We ran r2SCAN+D3(BJ) on trigonal MoReS₃Te in P3m1 and found that its density of states within about 0.2 eV of the Fermi level is 0.392 states/eV per atom.